DFT results

Task: estimate the DFT (r2SCAN) result for RaMn2Sb2 in I4/mmm.
Answer: mean atomic spin moment of manganese including its induced spin density 4.61 Bohr magnetons

Task: estimate the r2SCAN+U result for LiEu4B3N6 in Im-3m.
Answer: mean atomic spin moment of europium including its induced spin density 6.99 Bohr magnetons

Q: What does DFT (r2SCAN) give for SrMnHfN<sub>3</sub> in P2<sub>1</sub>/m?
A: The mean atomic spin moment of manganese including its induced spin density is 3.21 Bohr magnetons.

Q: What does DFT (r2SCAN) give for MgCrRh6 in P4/mmm?
A: The mean atomic spin moment of chromium including its induced spin density is 1.75 Bohr magnetons.

Task: estimate the r2SCAN+rVV10 result for Ag(PF<sub>6</sub>)<sub>2</sub> in P-1.
Answer: mean atomic spin moment of silver including its induced spin density 1 Bohr magnetons

Task: estimate the r2SCAN+U result for Mg2MnF6 in P42/mnm.
Answer: mean atomic spin moment of manganese including its induced spin density 5 Bohr magnetons

Task: estimate the DFT (r2SCAN) result for Mo8Mn in I4/mmm.
Answer: mean atomic spin moment of manganese including its induced spin density 2.88 Bohr magnetons

Task: estimate the DFT (r2SCAN) result for CsFeIrO6 in P312.
Answer: mean atomic spin moment of iron including its induced spin density 2.62 Bohr magnetons

Task: estimate the DFT (r2SCAN) result for BaCuCrS3 in Cmcm.
Answer: mean atomic spin moment of chromium including its induced spin density 3 Bohr magnetons

Task: estimate the DFT (r2SCAN) result for FeV<sub>2</sub>S<sub>4</sub> in C2/m.
Answer: mean atomic spin moment of iron including its induced spin density 3.7 Bohr magnetons and mean atomic spin moment of vanadium including its induced spin density 1.85 Bohr magnetons

Task: estimate the DFT (r2SCAN) result for LaSc<sub>2</sub>Mg<sub>3</sub> in P4/mmm.
Answer: mean atomic spin moment of lanthanum including its induced spin density 0.20 Bohr magnetons and mean atomic spin moment of scandium including its induced spin density 0.37 Bohr magnetons

Q: What does r2SCAN+U give for CoMnCrO<sub>4</sub> in Imma?
A: The mean atomic spin moment of manganese including its induced spin density is 5 Bohr magnetons and the mean atomic spin moment of chromium including its induced spin density is 3 Bohr magnetons.

Task: estimate the r2SCAN+U result for LaZnFeTiO<sub>6</sub> in Pc.
Answer: mean atomic spin moment of iron including its induced spin density 5 Bohr magnetons

Q: What does DFT (r2SCAN) give for La<sub>3</sub>CuAl<sub>2</sub>O<sub>9</sub> in P-3m1?
A: The mean atomic spin moment of copper including its induced spin density is 1.93 Bohr magnetons.

Q: What does DFT (r2SCAN) give for FrPtTeO<sub>6</sub> in P312?
A: The mean atomic spin moment of platinum including its induced spin density is 1 Bohr magnetons.

Q: What does DFT (r2SCAN) give for Li3IrO4 in C2/m?
A: The mean atomic spin moment of iridium including its induced spin density is 2 Bohr magnetons.